First-principles data

Crystal & Symmetry & Method & Migration energy Em of Cu_i along the easiest route [eV] \\
\hline
Ti₂Si₂O₇ & #12 & r2SCAN (on a learned potential's structures, which DFT didn't relax again where its forces were small, with any size correction from that potential's own relaxations) & 0.726 \\